Calculated properties

With r²SCAN+rVV10 with HSE06 band edges, we obtain for molybdenum replacing vanadium in ScVTe2O8 [P21/c, No. 14] an emission bandwidth at 300 K for hole capture by a center of charge 0 of 0.67 eV.